Simulation summary

[DFT-r2SCAN] PdPt₂Sc₃ (P3̄m1, No. 164): real part of the dielectric function at 633 nm = -5.5, imaginary part of the dielectric constant at a wavelength of 633 nm = 6.8
[DFT-r2SCAN] Nb3Bi (Pm-3n): real part of the dielectric function at 633 nm = 6.7, imaginary part of the dielectric constant at a wavelength of 633 nm = 30
[DFT-r2SCAN] CaGe₂Ni₄ (P4₂/mnm, No. 136): real part of the dielectric function at 633 nm = -7.7, imaginary part of the dielectric constant at a wavelength of 633 nm = 17
[DFT-r2SCAN] AuCu₄Sc₅ (P4/mmm, No. 123): real part of the dielectric function at 633 nm = -3.2, imaginary part of the dielectric constant at a wavelength of 633 nm = 6.5